Calculations on orthorhombic zinc silicon nitride (Pna21, no. 33) with r²SCAN yield a unit cell volume (Z = 4) of 164.7 Å³.